We ran GGA-PBE on Al2ScLuO6 [P3m1] and found that its unit cell volume (10 atoms) is 121.1 Å³ and its volume per atom is 12.11 Å³.

We ran PBEsol+D3(BJ) on CuAu-ordered Ga2PAs and found that its unit cell volume is 84.88 Å³ and its number of formula units Z is 1.

We ran MACE-MPA-0 (machine-learned potential) on LuNiAl2 [Cmcm] and found that its conventional cell volume is 270.5 Å³ and its number of atoms in the cell is 16.

When Be2Zn3S3Se2 [R3m] is calculated with GGA-PBEsol, the unit cell volume (hexagonal axes) is 551.4 Å³ and the number of formula units Z is 3.

We ran r2SCANh on Ga2AlBP4 [Amm2] and found that its cell volume is 287.4 Å³ and its number of formula units Z is 2.

We ran PET-OMATPES (a learned potential that was trained on r2SCAN), at its own relaxed structure and not DFT's on low-temperature germanium disulfide [Fdd2] and found that its volume of the unit cell (Z = 24) is 1919 Å³.

When WTiS2Se2 [P3m1] is calculated with vdW-DF-cx, the conventional cell volume is 115.8 Å³ and the number of atoms in the cell is 6.

We ran r²SCAN on Ba3C6NF2 [R3m] and found that its conventional cell volume (hexagonal axes, 36 atoms) is 587.2 Å³ and its volume per atom is 16.31 Å³.

We ran GGA-PBEsol on VPtSi [Pnma] (remark: not the ground state) and found that its cell volume V is 166.0 Å³ and its number of formula units Z is 4.

We ran MS-B86bl on In2AlP2Sb [P3m1] and found that its volume of the conventional unit cell (6 atoms) is 162.7 Å³.

When Sc4SbTe3S [Cm] is calculated with r²SCAN, the cell volume is 470.4 Å³ and the number of formula units Z is 2.

We ran r2SCAN+U on CuMgMn3O8 [Cm] and found that its volume of the unit cell (26 atoms) is 280.0 Å³ and its volume per atom is 10.77 Å³.

We ran r²SCAN on TaIrSi [Pnma] and found that its unit-cell volume (Z = 4) is 176.0 Å³.

When YbGa2 [P6/mmm] is calculated with r²SCAN, the unit cell volume (Z = 1) is 61.29 Å³.

When Mg3Cu4O7 [R3m] is calculated with MACE-MPA-0 (machine-learned potential), the unit cell volume (hexagonal axes, 42 atoms) is 501.6 Å³ and the volume per atom is 11.94 Å³.

When FeCo10Ni [Pmm2] is calculated with PET-OMat-S (machine-learned potential), the cell volume (12 atoms) is 130.0 Å³.